First-principles data

Zr6BiSb (Pm-3, cubic), arsenic dopant on a bismuth site, 1 out of 4 / r2SCAN / substitution energy -0.84 eV
Y3ZnAl2 (P4/mmm, tetragonal), nickel dopant on an aluminum site, 1 out of 8 / r2SCAN / substitution energy 0.56 eV
Hf8C4N3 (C2/m, monoclinic), zirconium dopant on a hafnium site (next to 4 C and 1 N), 1 out of 16 / r2SCAN / substitution energy 0.09 eV
HfAuIn (Cmcm, orthorhombic), zinc dopant on a gold site, 1 out of 10 / r2SCAN / substitution energy 1.03 eV
LaGaSbBi (P2_1, monoclinic), phosphorus dopant on a bismuth site, 1 out of 8 / r2SCAN / substitution energy 0.04 eV
Cs4SSe (R-3m, rhombohedral), chlorine dopant on a sulfur site, 1 out of 4 / PET-OMat-S (machine-learned potential) / substitution energy -0.63 eV
Pt7Pd (Fm-3m, cubic), aluminum dopant on a platinum site (next to 12 Pt), 1 out of 28 / PBEsol / substitution energy -2.81 eV
LaAg6Al2 (P4/mmm, tetragonal), gallium dopant on an aluminum site, 1 out of 8 / PET-OMat-S (machine-learned potential) / substitution energy -0.14 eV